DFT results

compound, symmetry, method, result
Ga6HfSc2, "P6/mmm, hexagonal", r²SCAN, imaginary part of the interband dielectric function at 3 eV 21; imaginary part of the interband dielectric function at 5 eV 12
Ca2Ga3Si, Cm, r²SCAN, computed band gap 0.00 eV
SrPtGaAl2, I4mm, r²SCAN, free-carrier plasma frequency 5.31 eV; r.m.s. Fermi speed 7.70 ×10⁵ m/s; interconnect figure of merit ρλ 14.1 ×10⁻¹⁶ Ω m²; minimum plasma frequency 5.29 eV; maximum plasma frequency 5.32 eV; ρλ product along the best axis 13.4 ×10⁻¹⁶ Ω m²
C16H10O4, "P2_1/c, monoclinic", r2SCAN+rVV10, first-neighbor distance r(C–H) 1.08 Å; first-neighbor distance r(C–O) 1.36 Å
TcAg2CsCl8, "P-1, triclinic", r2SCAN+rVV10, principal component of the electric field gradient at the cesium site 5.84 ×10²¹ V/m²; EFG asymmetry parameter η at the Cs site 0.38; absolute value of eQV_zz/h at the cesium nucleus 0.484 MHz; highest-frequency Cs NQR line 0.102 MHz; principal component of the electric field gradient at the silver site 3.05 ×10²¹ V/m²; EFG asymmetry parameter η at the Ag site 0.97
BeZn3S4, "R3m, rhombohedral", r²SCAN, principal component of the electric field gradient at the beryllium site -0.115 ×10²¹ V/m²; EFG asymmetry parameter η at the Be site 0.00; absolute value of eQV_zz/h at the beryllium nucleus 0.147 MHz; highest-frequency Be NQR line 0.074 MHz
SrCuW2O8, P-1, r²SCAN, net spin moment 0.00 Bohr magnetons per atom
HfAg4Se4, "I-42m, tetragonal", r2SCAN+rVV10, mean atomic volume 25.4 Å³/atom